Simulation summary

At the r2SCAN+rVV10 level, AlGaCdSe4 (I-4, #82) shows an electron effective mass of 0.20 m_e.

At the HSE level, ZnHg3STe3 (R3m, #160) (+1.8% shear deformation between [11-20] and [0001]) shows a theoretical band gap of 0.51 eV.

At the HSE level, Sc3NS3 (Pnma, #62) shows a formation energy of -2.04 eV/atom.

At the r2SCAN+rVV10 level, Bi2MnEr6 (P-62m, #189) (remark: 4f levels left out) shows a states at Fermi level with spin-orbit coupling of 0.39 per eV per atom.

According to r2SCAN+rVV10, amorphous Ge0.51Ti0.49O2 (remark: a learned potential made the glass) has a density of 3.84 g/cm³.

At the HSE level, Zn7MgS4Se4 (P3m1, #156) shows a theoretical smallest direct gap of 2.682 eV.

According to r2SCAN+rVV10, Ca4Se3S (P2/c) has a mean Bader charge (Ca) of 1.50 e, a mean Bader charge (Se) of -1.49 e and a mean Bader charge (S) of -1.53 e.

According to HSE06 + SOC, mobile holes (h⁺) in laurionite-type BaOHCl has a Seebeck coefficient at 600 K (doping 1e+18 per cm³) of 774 μV/K, a Seebeck coefficient at 600 K (doping 1e+19 per cm³) of 576 μV/K, a Seebeck coefficient at 600 K (doping 1e+20 per cm³) of 378 μV/K and a Seebeck coefficient at 600 K (doping 1e+21 per cm³) of 185 μV/K.

At the r²SCAN level, the 121Sb Mössbauer spectrum of Rb2SbO(OH)5 (P-1) shows an isomer shift against InSb (Sb) of 7.90 mm/s, a quadrupole coupling (Sb) of 6.14 mm/s, a field gradient Vzz (Sb) of -14.0 ×10²¹ V/m² and a field gradient's asymmetry (Sb) of 0.22.

According to r²SCAN, CdBeSi2P4 (I-4, #82) has a bulk over shear modulus of 1.62, a longitudinal sound speed of 7.05 km/s, a transverse sound speed of 4.10 km/s, a mean sound speed of 4.55 km/s, a Debye temperature of 509 K and a minimum lattice thermal conductivity of 1.2 W/(m K).

At the r²SCAN level, Ag4ZrMg5 (P4/mmm, #123) (remark: metallic, and in good metals electrons carry most of the heat) shows a bulk over shear modulus of 1.96, a longitudinal sound speed of 4.57 km/s, a transverse sound speed of 2.52 km/s, a mean sound speed of 2.81 km/s, a Debye temperature of 314 K and a minimum lattice thermal conductivity of 0.75 W/(m K).

At the AM05 level, Ru3NbO8 (C2/m, #12) (under an applied pressure of 20 GPa) shows a density of states within about 0.4 eV of the Fermi level of 0.661 states/eV per atom.

At the r²SCAN level, FePSe (P21/c) shows a distance to the next valence band of 0.31 eV.

At the HSE level, the F_Se defect in Ga4HgP4Se (R3m, #160) shows a transition level above valence band (+1/-1) of 0.75 eV and a transition level below conduction band (+1/-1) of 0.89 eV.

At the r2SCAN shifted to the HSE06 gap level, Li4P2O8·4H2O (P2_1/c, #14) shows an onset of direct absorption at 1 per μm of 6.82 eV, a theoretical onset above band gap of 0.49 eV, an onset of direct absorption at 10 per μm of 7.43 eV, a direct absorption at 589 nm of 0.00 per μm and an efficiency of an ideal solar cell 0.5 μm thick by direct absorption of 0.0 %.

According to r²SCAN, Rb2B10O14(OH)4·H2O (P-1, #2) has an energy above hull of 0.0 meV/atom, a cohesive energy of 5.78 eV/atom and a density of 2.45 g/cm³.

According to r²SCAN, C40 VSi2 (P6_222, #180) ((11-20) in-plane biaxial strain of +2%) has a lowest optical phonon at the zone centre (negative if imaginary) of 158.4 cm⁻¹.

At the r²SCAN level, recoil-free γ-ray resonance absorption by iridium-193 in Zn4AuIrLa2 (Amm2, #38) shows an isomer shift against Ir metal (Ir) of 0.86 mm/s.

According to r²SCAN, Be3Ni2Lu (P6/mmm, #191) has a plasma frequency of 5.80 eV, a rms Fermi velocity of 5.80 ×10⁵ m/s, a resistivity times mean free path of 9.33 ×10⁻¹⁶ Ω m², a lowest plasma frequency of 5.14 eV, a highest plasma frequency of 6.95 eV and a resistivity times mean free path along best axis of 6.82 ×10⁻¹⁶ Ω m².

According to r²SCAN, recoil-free γ-ray resonance absorption by neptunium-237 in Np2RhRbS4 (Cmcm, #63) has an isomer shift against NpAl2 (Np) of 16 mm/s.

According to MACE-MPA-0+D3(BJ) (machine-learned potential), Al3GaInP5 (Imm2, #44) has a lowest optical phonon at the zone centre (negative if imaginary) of 64.33 cm⁻¹.

At the HSE level, HfSbTe (C2/m, #12) shows a theoretical band gap of 0.00 eV.

According to HSE, a random alloy of ZnGe0.375Si0.625P2 (I-42d) has a theoretical band gap of 1.98 eV.

According to r2SCAN with hybrid band edges, the a-Lu0.9Si0.1O1.55/4H-SiC interface (remark: a learned potential made the glass) has a hole barrier of 2.215 eV.